- a-Si₀.₆₁B₀.₂₇Al₀.₁₂O₁.₁₁₉N₀.₄₅₇: r2SCAN with HSE06's shift (remark: a learned potential made the glass) calculated Tauc gap 5.705 eV, refractive index at 633 nm 1.614
- a-Hf₀.₅₃Al₀.₃₄Sr₀.₁₃O₀.₇₄₆N₀.₆₃₆: r2SCAN with HSE06's shift (remark: a learned potential made the glass) calculated Tauc gap 3.530 eV, refractive index at 633 nm 2.177